Compound & Space group & Theory & m_e* [m_0] \\
\hline
palladium(II) fluoride & #14 & r2SCAN meta-GGA & 6.80 \\
ZrY2K2S6 & #12 & r2SCAN+rVV10 & 0.79 \\
KCa2YBr8 & P2/m & r2SCAN+rVV10 & 4.70 \\
ordered Ca2ZnSb0.5As0.5Bi & #8 & r2SCAN meta-GGA & 0.32 \\